crystal  space group  case  theory  calculated band gap [eV]
Rb4SSe  R-3m, #166  cell parameters taken from Cs4SSe  DFT-HSE06  2.44